DFT results

* Lu6Ge4O17 in P2/c: Meep, on r²SCAN with the gap of HSE06 efficiency of a flat lens's zone at 633 nm 17.5 %